Simulation summary

Q: What does r2SCAN meta-GGA give for Zr4GaC2Bi [#187]?
A: The volume is 18 Å³ per atom.